[DFT (PBEsol)] orthorhombic GeSi6C (space group Amm2, no. 38), [001] axis strained uniaxially by -1.5%: calculated energy band gap = 0.0 eV
[hybrid DFT (HSE06)] rhombohedral TaCu3Se3S (space group R3m, no. 160): calculated energy band gap = 2.5 eV
[hybrid DFT (HSE06)] NaMgBN2 (space group I-4m2): calculated energy band gap = 3.1 eV
[BEEF-vdW] monoclinic Rb3KCu2As2 (rubidium potassium copper arsenide) (space group Pm, no. 6): calculated energy band gap = 0.9 eV
[hybrid DFT (HSE06)] rhombohedral CuMnF6 (copper manganese fluoride) (space group R-3, no. 148): calculated energy band gap = 3.1 eV
[hybrid DFT (HSE06)] tetragonal ScPaTi2O8 (scandium protactinium titanium oxide) (space group I-4, no. 82): calculated energy band gap = 4.6 eV
[hybrid DFT (HSE06)] monoclinic La4AuBr5 (lanthanum gold bromide) (space group C2/m, no. 12), (010) facet, 8.1 Å thick: calculated energy band gap = 0.0 eV
[HSE06+D3] trigonal ordered ZrS0.2Se1.8 (space group P3m1, no. 156), -2% biaxial strain parallel to (0001): calculated energy band gap = 0.7 eV
[hybrid DFT (HSE06)] tetragonal Y5Bi4Te (yttrium bismuth telluride) (space group I4/m, no. 87), (100) facet, 9.8 Å thick: calculated energy band gap = 0.0 eV
[DFT (r2SCAN)] monoclinic Cu2Ni3Se8 (copper nickel selenide) (space group C2/m, no. 12): calculated energy band gap = 0.0 eV
[G0W0 with spin-orbit coupling] monoclinic Cd2Si2As3P (space group C2, no. 5): calculated energy band gap = 1.9 eV
[hybrid DFT (HSE06)] orthorhombic RuTe2: calculated energy band gap = 1.1 eV [expt.: RuTe2 (phase not stated): band gap 0.25 eV (thermal gap)]
[hybrid DFT (HSE06)] monoclinic CuTi2O10P2 (space group P21/c, no. 14): calculated energy band gap = 4.0 eV
[hybrid DFT (HSE06)] hexagonal ZnSrPoO (space group P63mc, no. 186): calculated energy band gap = 1.6 eV
[MN15] Sn2SO3 (space group R-3m): calculated energy band gap = 4.7 eV
[MGGAC] SiSn (space group I213), (001) surface, 10.7 Å film, hydrogen-capped (remark: doubtful: so small a gap may close between the k-points): calculated energy band gap = 0.0 eV
[hybrid DFT (HSE06)] monoclinic intermetallic Ta2Pd4Au3 (space group C2/m, no. 12): calculated energy band gap = 0.0 eV
[hybrid DFT (HSE06)] rhombohedral KErS2 (potassium erbium sulfide) (space group R-3m, no. 166) (remark: 4f levels left out): calculated energy band gap = 3.3 eV
[DFT (r2SCAN)] hexagonal intermetallic LaIr3Cu2 (space group P6/mmm, no. 191): calculated energy band gap = 0.0 eV
[DFT (PBEsol)] triclinic SnZnAg2S2Te2 (space group P1, no. 1): calculated energy band gap = 0.0 eV
[hybrid DFT (HSE06)] orthorhombic Ca3GeS4 (space group Pmm2, no. 25): calculated energy band gap = 1.6 eV
[DSH] Li2GaO2F (space group P-3m1): calculated energy band gap = 8.3 eV
[B3LYP] 1T-TiS2 (remark: it relaxed far from the starting structure): calculated energy band gap = 1.3 eV [expt.: band gap 0.2 eV (approximate, degenerate semiconductor)]
[hybrid DFT (HSE06)] Ba4GaIr2O10 (space group Cmc21): calculated energy band gap = 1.3 eV